Calculated properties

Our DFT code (r²SCAN) predicts that GaSe grown at 740 °C (anion share 1) with Cd at a doping level of 10^16.55 cm⁻³ has a base-10 logarithm of the hole concentration per cm³ of 16.40, a decimal logarithm of the compensation charge density in cm⁻³ of 12.57 and a dopant supersaturation of -0.256 eV.

VASP (PBEsol with hybrid band edges) predicts that Al-doped 4H-SiC (10^17.8 cm⁻³) grown at 2000 °C with an anion share of 1 has a base-10 logarithm of the hole concentration per cm³ of 15.75, a decimal logarithm of the compensation charge density in cm⁻³ of 14.33, a log₁₀ solid solubility (cm⁻³) of 20.11 and a dopant supersaturation of -1.64 eV.

HSE (33% exact exchange) defect energies in mass action predicts that GaSb doped to 10^20.25 cm⁻³ with zinc, grown at 700 °C in 10^−1 bar of hydrogen with the anion chemical potential a fraction 0.58 of the way from the anion-poor to the anion-rich limit, and subsequently annealed at 450 °C has a base-10 logarithm of the hole concentration per cm³ of 20.25, a log₁₀ solid solubility (cm⁻³) of 20.54 and a dopant supersaturation of -0.204 eV.

VASP (PBEsol with hybrid band edges) gives GaAs doped to 10^17 cm⁻³ with zinc, grown at 650 °C in 10^−1 bar of hydrogen with the anion chemical potential a fraction 0.4 of the way from the anion-poor to the anion-rich limit, and subsequently annealed at 550 °C a base-10 logarithm of the hole concentration per cm³ of 16.98, an acceptor ionisation energy of 0.0223 eV and a dopant supersaturation of -0.890 eV.

VASP (PBEsol) gives 10^20.03 cm⁻³ Ga-doped germanium grown at a temperature of 900 °C a base-10 logarithm of the hole concentration per cm³ of 20.03, a log₁₀ solid solubility (cm⁻³) of 20.96 and a dopant supersaturation of -0.716 eV.

Our DFT code (r²SCAN) predicts that SnSe grown at 330 °C (anion share 1) with Na at a doping level of 10^18.35 cm⁻³ has a base-10 logarithm of the hole concentration per cm³ of 19.49, a log₁₀ solid solubility (cm⁻³) of 20.01 and a dopant supersaturation of -0.291 eV.